At the r²SCAN level, EuPdSi (P213) shows a magnetic moment per atom of 2.32 Bohr magnetons per atom.
According to r2SCAN+rVV10, C₂₂H₁₈Cu₄I₄N₄S₂ (P-1) has a hole effective mass along the a axis of 1.5 m_e and a m_h* (3° from b) of 34 m_e.
At the r2SCAN+rVV10 level, MgGa2SnAs4 (I-42m) shows a hole effective mass in the ab plane of 0.44 m_e and a c-axis hole effective mass of 0.46 m_e.
According to PET-OMat-S (machine-learned potential), YSc2AlN4 (R-3m) (+0.8% biaxial strain in the (10-10) plane) has an energy difference ΔE with respect to the unstrained lattice of 1.726 meV atom⁻¹ and an average in-plane normal stress (+ tensile, − compressive) of 2.962 GPa.
According to PBEsol+DMFT, TiAs (titanium arsenide) (P6₃/mmc) (+1.5% strain applied along the [11-20] axis) has a largest paramagnetic-state d-shell local moment at long times of 0.132 μ_B, a maximum instantaneous local moment of a d shell of 1.617 μ_B and a ratio of the quasiparticle effective mass to the band mass of 1.202.
According to r2SCAN+U+rVV10, MgMoF6 (C2/m) has an electron effective mass parallel to the layers of 23 m_e, an electron effective mass for density of states calculations of 22 m_e, an effective density of states in the conduction band at 300 K of 2.6e+21 per cm³, a CB1–CB2 separation within the CBM spin channel of 1.14 eV, an effective hole mass of 14 m_e and an in-plane hole mass of 9.4 m_e.
According to r2SCAN+rVV10, GeTeSe (Pmm2) has a principal component of the electric field gradient at the germanium site of 0.52 ×10²¹ V/m², an EFG asymmetry parameter η at the Ge site of 0.08, a Ge quadrupolar coupling constant C_Q (absolute value) of 2.44 MHz, a highest Ge NQR frequency of 0.407 MHz, a principal component of the electric field gradient at the tellurium site of -53.3 ×10²¹ V/m² and an EFG asymmetry parameter η at the Te site of 0.28.
According to r²SCAN, Ni6Rh2Pt (C2/m) has an unsigned on-site spin magnetic moment (Ni, w/ SOC) of 0.93 μ_B, an unsigned on-site spin magnetic moment (Rh, w/ SOC) of 0.84 μ_B, an unsigned on-site spin magnetic moment (Pt, w/ SOC) of 0.37 μ_B and a net spin moment with SOC of 7.12 μB per formula unit.
At the HSE level, Fe₂LiCl₆ (C2) shows a maximum magnitude of the atomic-sphere moment μ(Fe) of 3.92 μ_B and a maximum magnitude of the atomic-sphere moment μ(Cl) of 0.16 μ_B.
According to r2SCAN+rVV10 with HSE06 band edges, tantalum borate (100) deposited on Ba₄Ta₂O₉(0001) has a valence band offset E_v(TaBO₄) − E_v(Ba₄Ta₂O₉) of -4.00 eV and a conduction band offset E_c(TaBO₄) − E_c(Ba₄Ta₂O₉) of -4.31 eV.
According to HSE, YGeSi (Cmcm) has an electronic density of states near the Fermi level (within about 0.2 eV) of 0.348 states/eV per atom, a shear modulus (VRH average) of 54.43 GPa, an isotropic Young's modulus in the Voigt–Reuss–Hill (VRH) scheme of 133.7 GPa, a ν_H of 0.228, a polycrystalline longitudinal elastic wave velocity v_l of 5.518 km/s and a speed of sound (shear waves, polycrystal) of 3.274 km/s.
According to GGA-PBEsol, NaLaSSe (R3m) has an electron effective mass m* of 0.60 m_e.
According to r²SCAN, Cu3Si (Pm-3m) has an interband imaginary permittivity ε″ at 0.5 eV of 9.9, an interband imaginary permittivity ε″ at 0.75 eV of 18, an interband imaginary permittivity ε″ at 1 eV of 22, an interband imaginary permittivity ε″ at 1.25 eV of 22, an interband imaginary permittivity ε″ at 1.5 eV of 23 and an interband imaginary permittivity ε″ at 2 eV of 10.
At the r²SCAN level, AgPt₅Si (P4/mmm) shows a calculated energy gap of 0.00 eV.
According to r2SCAN+SOC, holes in DySBr (Pmmn) has a (PF/τ)_max (600 K, abs(S) ≥ 100 μV/K) of 16 ×10¹⁰ W/(m K² s).
At the r²SCAN level, Ga₂Zn₃Sr (C2/m) shows a real part of the dielectric constant at a wavelength of 633 nm of -2.5 and an ε_2 at 633 nm of 24.